Calculated properties

Q: What does r2SCAN+rVV10 give for a film of BaGeO3(001) (P212121) on Te(10-10) (P3121)?
A: The work of separation (WoS) is 0.467 J/m2, the shortest interatomic distance across the interface is 2.79 angstrom and the interface dipole barrier is -1.07 eV.